Computed values

Calculations on Fe on Zn's site in wurtzite ZnS (P63mc) with hybrid DFT (HSE06) yield a zero phonon line (electron capture at charge +1) of 2.86 eV, a relaxation energy (electron capture at charge +1) of 0.34 eV, a mean phonon energy (electron capture at charge +1) of 37 meV, a lower bound on the Huang Rhys factor (electron capture at charge +1) of 9.2, a classical barrier to nonradiative capture (electron capture at charge +1) of 4.67 eV and an emission peak if radiative (electron capture at charge +1) of 2.52 eV.
Calculations on Rh2InGe (Pmmn) with DFT (r2SCAN) yield a calculated band gap of 0.00 eV.
With HSE06+SOC, we obtain for holes in Nb2SbO7F (Cmmm) a Seebeck coefficient at 600 K (doping 1e+18 per cm³) of 757 μV/K, a Seebeck coefficient at 600 K (doping 1e+19 per cm³) of 559 μV/K, a Seebeck coefficient at 600 K (doping 1e+20 per cm³) of 361 μV/K and a Seebeck coefficient at 600 K (doping 1e+21 per cm³) of 168 μV/K.
With DFT (r2SCAN), we obtain for O3-NaVS2 a rms displacement along one axis at 298 K (Na) of 0.119 Å, a rms displacement along one axis at 298 K (V) of 0.090 Å and a rms displacement along one axis at 298 K (S) of 0.087 Å.